tetragonal Cu₄TeSe₂S (space group I-4) by r²SCAN -> plasma energy 4.01 eV, Fermi velocity vF (rms) 4.23 ×10⁵ m/s, product of electrical resistivity ρ and carrier mean free path λ 14.7 ×10⁻¹⁶ Ω m², lowest plasma frequency ωp 3.95 eV, largest intraband plasma frequency 4.03 eV, product of resistivity and electron mean free path along the most favourable axis 14.4 ×10⁻¹⁶ Ω m²
tetragonal TbCoC (space group P4₂/mmc) by r²SCAN -> plasma energy 0.89 eV, Fermi velocity vF (rms) 1.54 ×10⁵ m/s, product of electrical resistivity ρ and carrier mean free path λ 102 ×10⁻¹⁶ Ω m², lowest plasma frequency ωp 0.73 eV, largest intraband plasma frequency 0.97 eV, product of resistivity and electron mean free path along the most favourable axis 91.1 ×10⁻¹⁶ Ω m²
orthorhombic Ag₅Ga₂Sn (space group Immm) by r²SCAN -> plasma energy 6.84 eV, Fermi velocity vF (rms) 10.5 ×10⁵ m/s, product of electrical resistivity ρ and carrier mean free path λ 11.8 ×10⁻¹⁶ Ω m², lowest plasma frequency ωp 6.23 eV, largest intraband plasma frequency 7.15 eV, product of resistivity and electron mean free path along the most favourable axis 10.7 ×10⁻¹⁶ Ω m²
tetragonal PaCo₂Ni (space group P4/mmm) by r²SCAN -> plasma energy 4.08 eV, Fermi velocity vF (rms) 3.73 ×10⁵ m/s, product of electrical resistivity ρ and carrier mean free path λ 14.6 ×10⁻¹⁶ Ω m², lowest plasma frequency ωp 3.92 eV, largest intraband plasma frequency 4.16 eV, product of resistivity and electron mean free path along the most favourable axis 14.2 ×10⁻¹⁶ Ω m²
orthorhombic La₂Mg₂Ag₉In (space group C222) by r²SCAN -> plasma energy 3.84 eV, Fermi velocity vF (rms) 4.93 ×10⁵ m/s, product of electrical resistivity ρ and carrier mean free path λ 17.8 ×10⁻¹⁶ Ω m², lowest plasma frequency ωp 3.72 eV, largest intraband plasma frequency 4.06 eV, product of resistivity and electron mean free path along the most favourable axis 15.4 ×10⁻¹⁶ Ω m²
V2W5Cr (space group Pbam) by r²SCAN -> plasma energy 5.48 eV, Fermi velocity vF (rms) 6.71 ×10⁵ m/s, product of electrical resistivity ρ and carrier mean free path λ 12.2 ×10⁻¹⁶ Ω m², lowest plasma frequency ωp 4.97 eV, largest intraband plasma frequency 5.74 eV, product of resistivity and electron mean free path along the most favourable axis 11.2 ×10⁻¹⁶ Ω m²
rhombohedral Hf₂ZnC (space group R-3m) by r²SCAN -> plasma energy 4.11 eV, Fermi velocity vF (rms) 4.85 ×10⁵ m/s, product of electrical resistivity ρ and carrier mean free path λ 15.3 ×10⁻¹⁶ Ω m², lowest plasma frequency ωp 3.27 eV, largest intraband plasma frequency 4.47 eV, product of resistivity and electron mean free path along the most favourable axis 13.0 ×10⁻¹⁶ Ω m²
orthorhombic Y₂Fe₅B₄ (space group Fmmm) by r²SCAN -> plasma energy 2.41 eV, Fermi velocity vF (rms) 3.10 ×10⁵ m/s, product of electrical resistivity ρ and carrier mean free path λ 28.1 ×10⁻¹⁶ Ω m², lowest plasma frequency ωp 1.97 eV, largest intraband plasma frequency 2.76 eV, product of resistivity and electron mean free path along the most favourable axis 21.8 ×10⁻¹⁶ Ω m²
monoclinic La₄Mg₇Ge₆ (space group C2/m) by r²SCAN -> plasma energy 1.78 eV, Fermi velocity vF (rms) 3.13 ×10⁵ m/s, product of electrical resistivity ρ and carrier mean free path λ 52.6 ×10⁻¹⁶ Ω m², lowest plasma frequency ωp 1.32 eV, largest intraband plasma frequency 2.21 eV, product of resistivity and electron mean free path along the most favourable axis 35.7 ×10⁻¹⁶ Ω m²
cubic TiRhCuIn (space group F-43m) by r²SCAN -> plasma energy 3.78 eV, Fermi velocity vF (rms) 3.28 ×10⁵ m/s, product of electrical resistivity ρ and carrier mean free path λ 11.4 ×10⁻¹⁶ Ω m²
tetragonal Au₂RhIn (space group P4/mmm) by r²SCAN -> plasma energy 4.91 eV, Fermi velocity vF (rms) 8.56 ×10⁵ m/s, product of electrical resistivity ρ and carrier mean free path λ 18.1 ×10⁻¹⁶ Ω m², lowest plasma frequency ωp 2.74 eV, largest intraband plasma frequency 5.70 eV, product of resistivity and electron mean free path along the most favourable axis 13.9 ×10⁻¹⁶ Ω m²
tetragonal Y₅Ir₂Ga (space group I4/mcm) by r²SCAN -> plasma energy 2.33 eV, Fermi velocity vF (rms) 2.44 ×10⁵ m/s, product of electrical resistivity ρ and carrier mean free path λ 24.4 ×10⁻¹⁶ Ω m², lowest plasma frequency ωp 2.20 eV, largest intraband plasma frequency 2.56 eV, product of resistivity and electron mean free path along the most favourable axis 20.3 ×10⁻¹⁶ Ω m²